Simulation summary

Sn2PdRhLa (space group P21/m) / r²SCAN / unscreened intraband plasma energy: 4.27 eV / lowest of the three principal unscreened plasma energies: 2.84 eV / lowest plasmon energy: 13.10 eV / localized surface plasmon resonance quality factor −ε1/ε2 at 633 nm: 0.19 / total solar absorptance of an opaque surface: 42 % / light transmittance τv of a 10 nm layer: 40 %
Sn2In2Ba (space group I4/mmm) / r²SCAN / unscreened intraband plasma energy: 4.76 eV / lowest plasmon energy: 10.90 eV / localized surface plasmon resonance quality factor −ε1/ε2 at 633 nm: 0.02 / total solar absorptance of an opaque surface: 38 % / light transmittance τv of a 10 nm layer: 16 % / width of the photon-energy range with hyperbolic dispersion: 0.00 eV
Zn3Au2Sr2 (space group C2/m) / r²SCAN / unscreened intraband plasma energy: 4.65 eV / lowest of the three principal unscreened plasma energies: 3.53 eV / lowest plasmon energy: 9.02 eV / localized surface plasmon resonance quality factor −ε1/ε2 at 633 nm: 0.64 / total solar absorptance of an opaque surface: 33 % / light transmittance τv of a 10 nm layer: 30 %
LaScPt2 (space group Amm2) / r²SCAN / unscreened intraband plasma energy: 4.03 eV / lowest of the three principal unscreened plasma energies: 2.81 eV / lowest plasmon energy: 12.15 eV / total solar absorptance of an opaque surface: 47 % / light transmittance τv of a 10 nm layer: 28 % / width of the photon-energy range with hyperbolic dispersion: 0.00 eV
Au11Sr3 (space group Immm) / r²SCAN / unscreened intraband plasma energy: 4.06 eV / lowest of the three principal unscreened plasma energies: 3.52 eV / localized surface plasmon resonance quality factor −ε1/ε2 at 633 nm: 1.0 / total solar absorptance of an opaque surface: 36 % / light transmittance τv of a 10 nm layer: 43 % / width of the photon-energy range with hyperbolic dispersion: 0.00 eV
BiPd3Sr2Sb4 (space group P-4m2) / r2SCAN+rVV10 / unscreened intraband plasma energy: 2.77 eV / lowest of the three principal unscreened plasma energies: 1.80 eV / lowest plasmon energy: 12.60 eV / total solar absorptance of an opaque surface: 49 % / light transmittance τv of a 10 nm layer: 28 % / width of the photon-energy range with hyperbolic dispersion: 0.00 eV
Zr2MgN (space group R3m) / r²SCAN / unscreened intraband plasma energy: 3.65 eV / lowest of the three principal unscreened plasma energies: 3.07 eV / lowest plasmon energy: 14.19 eV / total solar absorptance of an opaque surface: 48 % / light transmittance τv of a 10 nm layer: 30 % / width of the photon-energy range with hyperbolic dispersion: 0.00 eV
Tm5Sb3 (space group Pnma) / r2SCAN+rVV10 / unscreened intraband plasma energy: 1.48 eV / lowest of the three principal unscreened plasma energies: 1.38 eV / lowest plasmon energy: 15.15 eV / total solar absorptance of an opaque surface: 53 % / light transmittance τv of a 10 nm layer: 39 % / width of the photon-energy range with hyperbolic dispersion: 0.00 eV
Ru2WV5 (space group I4/mmm) / r²SCAN / unscreened intraband plasma energy: 5.13 eV / lowest of the three principal unscreened plasma energies: 4.58 eV / lowest plasmon energy: 11.05 eV / total solar absorptance of an opaque surface: 36 % / light transmittance τv of a 10 nm layer: 13 % / width of the photon-energy range with hyperbolic dispersion: 0.00 eV
Pd5Se8 (space group F-43m) / r²SCAN / unscreened intraband plasma energy: 1.48 eV / lowest plasmon energy: 19.13 eV / localized surface plasmon resonance quality factor −ε1/ε2 at 633 nm: 0.03 / total solar absorptance of an opaque surface: 46 % / light transmittance τv of a 10 nm layer: 26 % / absorptive part ε2 of the interband dielectric function averaged from 800 to 2500 nm: 27
AlCuSi (space group F-43m) / r²SCAN / unscreened intraband plasma energy: 5.75 eV / lowest plasmon energy: 17.20 eV / total solar absorptance of an opaque surface: 45 % / light transmittance τv of a 10 nm layer: 21 % / absorptive part ε2 of the interband dielectric function averaged from 800 to 2500 nm: 11
Al6Ga3Ag2 (space group R-3m) / r²SCAN / unscreened intraband plasma energy: 8.16 eV / lowest of the three principal unscreened plasma energies: 6.75 eV / lowest plasmon energy: 14.50 eV / localized surface plasmon resonance quality factor −ε1/ε2 at 633 nm: 2.1 / total solar absorptance of an opaque surface: 12 % / light transmittance τv of a 10 nm layer: 10 %
Pt4PdSr2Ge3 (space group P-4m2) / r²SCAN / unscreened intraband plasma energy: 4.30 eV / lowest of the three principal unscreened plasma energies: 3.16 eV / lowest plasmon energy: 13.98 eV / localized surface plasmon resonance quality factor −ε1/ε2 at 633 nm: 0.27 / total solar absorptance of an opaque surface: 40 % / light transmittance τv of a 10 nm layer: 33 %
CoCu3S4 (space group I-42m) / r²SCAN / unscreened intraband plasma energy: 4.13 eV / lowest of the three principal unscreened plasma energies: 4.04 eV / lowest plasmon energy: 3.34 eV / width of the transparent region above the plasmon frequency: 0.00 eV / localized surface plasmon resonance quality factor −ε1/ε2 at 633 nm: 0.39 / total solar absorptance of an opaque surface: 45 %
Ag2Zn4Ga5 (space group C2/m) / r²SCAN / unscreened intraband plasma energy: 6.05 eV / lowest of the three principal unscreened plasma energies: 4.56 eV / lowest plasmon energy: 12.50 eV / localized surface plasmon resonance quality factor −ε1/ε2 at 633 nm: 0.97 / total solar absorptance of an opaque surface: 19 % / light transmittance τv of a 10 nm layer: 12 %
CuNbHf (space group P4/nmm) / r²SCAN / unscreened intraband plasma energy: 5.29 eV / lowest of the three principal unscreened plasma energies: 3.56 eV / lowest plasmon energy: 12.10 eV / total solar absorptance of an opaque surface: 41 % / light transmittance τv of a 10 nm layer: 19 % / width of the photon-energy range with hyperbolic dispersion: 0.00 eV
NbFeCoIr (space group Pmmm) / r²SCAN / unscreened intraband plasma energy: 4.58 eV / lowest of the three principal unscreened plasma energies: 4.37 eV / lowest plasmon energy: 9.16 eV / total solar absorptance of an opaque surface: 39 % / light transmittance τv of a 10 nm layer: 8 % / width of the photon-energy range with hyperbolic dispersion: 0.00 eV
Sn2InNi2 (space group Pmmn) / r²SCAN / unscreened intraband plasma energy: 4.80 eV / lowest of the three principal unscreened plasma energies: 3.50 eV / lowest plasmon energy: 13.82 eV / localized surface plasmon resonance quality factor −ε1/ε2 at 633 nm: 0.33 / total solar absorptance of an opaque surface: 38 % / light transmittance τv of a 10 nm layer: 24 %
LuLa2Se3 (space group P-3m1) / r2SCAN+rVV10 / unscreened intraband plasma energy: 5.07 eV / lowest of the three principal unscreened plasma energies: 4.91 eV / lowest plasmon energy: 11.99 eV / localized surface plasmon resonance quality factor −ε1/ε2 at 633 nm: 0.91 / total solar absorptance of an opaque surface: 39 % / light transmittance τv of a 10 nm layer: 69 %
Zn2Cu5Sc (space group P4/mmm) / r²SCAN / unscreened intraband plasma energy: 6.09 eV / lowest plasmon energy: 13.36 eV / localized surface plasmon resonance quality factor −ε1/ε2 at 633 nm: 0.88 / total solar absorptance of an opaque surface: 33 % / light transmittance τv of a 10 nm layer: 41 % / width of the photon-energy range with hyperbolic dispersion: 0.00 eV
Pt4Pd3Ta (space group I4/mmm) / r²SCAN / unscreened intraband plasma energy: 3.95 eV / lowest of the three principal unscreened plasma energies: 2.92 eV / localized surface plasmon resonance quality factor −ε1/ε2 at 633 nm: 0.32 / total solar absorptance of an opaque surface: 33 % / light transmittance τv of a 10 nm layer: 17 % / width of the photon-energy range with hyperbolic dispersion: 0.00 eV
In5Pt2Mg4 (space group P2/m) / r²SCAN / unscreened intraband plasma energy: 5.77 eV / lowest of the three principal unscreened plasma energies: 4.88 eV / lowest plasmon energy: 10.87 eV / localized surface plasmon resonance quality factor −ε1/ε2 at 633 nm: 1.3 / total solar absorptance of an opaque surface: 19 % / light transmittance τv of a 10 nm layer: 20 %
YHfNi (space group P4/nmm) / r²SCAN / unscreened intraband plasma energy: 3.26 eV / lowest of the three principal unscreened plasma energies: 2.99 eV / lowest plasmon energy: 13.44 eV / total solar absorptance of an opaque surface: 50 % / light transmittance τv of a 10 nm layer: 28 % / width of the photon-energy range with hyperbolic dispersion: 0.00 eV
AuCu3Mg4 (space group P4/mmm) / r²SCAN / unscreened intraband plasma energy: 8.10 eV / lowest of the three principal unscreened plasma energies: 7.99 eV / lowest plasmon energy: 11.42 eV / localized surface plasmon resonance quality factor −ε1/ε2 at 633 nm: 1.3 / total solar absorptance of an opaque surface: 17 % / light transmittance τv of a 10 nm layer: 23 %
La2Re3B7 (space group Pcca) / r²SCAN / unscreened intraband plasma energy: 1.46 eV / lowest of the three principal unscreened plasma energies: 1.34 eV / lowest plasmon energy: 17.66 eV / total solar absorptance of an opaque surface: 49 % / light transmittance τv of a 10 nm layer: 23 % / width of the photon-energy range with hyperbolic dispersion: 0.00 eV
Pd15Mg4Y (space group P4/mmm) / r²SCAN / unscreened intraband plasma energy: 4.51 eV / lowest of the three principal unscreened plasma energies: 4.02 eV / localized surface plasmon resonance quality factor −ε1/ε2 at 633 nm: 0.12 / total solar absorptance of an opaque surface: 37 % / light transmittance τv of a 10 nm layer: 26 % / width of the photon-energy range with hyperbolic dispersion: 0.00 eV
Ca2Cu15Ga2 (space group R-3m) / r²SCAN / unscreened intraband plasma energy: 5.04 eV / lowest plasmon energy: 11.71 eV / localized surface plasmon resonance quality factor −ε1/ε2 at 633 nm: 1.1 / total solar absorptance of an opaque surface: 23 % / light transmittance τv of a 10 nm layer: 31 % / width of the photon-energy range with hyperbolic dispersion: 0.00 eV
Au2PdSr2 (space group C2/m) / r²SCAN / unscreened intraband plasma energy: 3.40 eV / lowest of the three principal unscreened plasma energies: 2.94 eV / lowest plasmon energy: 7.52 eV / localized surface plasmon resonance quality factor −ε1/ε2 at 633 nm: 0.03 / total solar absorptance of an opaque surface: 49 % / light transmittance τv of a 10 nm layer: 41 %
Cd3Au2Y3 (space group P-62m) / r²SCAN / unscreened intraband plasma energy: 4.59 eV / lowest of the three principal unscreened plasma energies: 4.16 eV / lowest plasmon energy: 11.70 eV / localized surface plasmon resonance quality factor −ε1/ε2 at 633 nm: 0.63 / total solar absorptance of an opaque surface: 37 % / light transmittance τv of a 10 nm layer: 36 %
LaMg4Sn2 (space group P42/mnm) / r²SCAN / unscreened intraband plasma energy: 3.99 eV / lowest of the three principal unscreened plasma energies: 3.69 eV / lowest plasmon energy: 12.27 eV / localized surface plasmon resonance quality factor −ε1/ε2 at 633 nm: 0.14 / total solar absorptance of an opaque surface: 41 % / light transmittance τv of a 10 nm layer: 23 %
Cu4Te2SeS (space group I-42m) / r²SCAN / unscreened intraband plasma energy: 4.49 eV / lowest of the three principal unscreened plasma energies: 3.71 eV / lowest plasmon energy: 2.54 eV / width of the transparent region above the plasmon frequency: 0.02 eV / localized surface plasmon resonance quality factor −ε1/ε2 at 633 nm: 3.6 / total solar absorptance of an opaque surface: 29 %
TiMnB (space group P-62m) / r²SCAN / unscreened intraband plasma energy: 3.71 eV / lowest of the three principal unscreened plasma energies: 1.72 eV / lowest plasmon energy: 20.88 eV / total solar absorptance of an opaque surface: 43 % / light transmittance τv of a 10 nm layer: 24 % / width of the photon-energy range with hyperbolic dispersion: 0.00 eV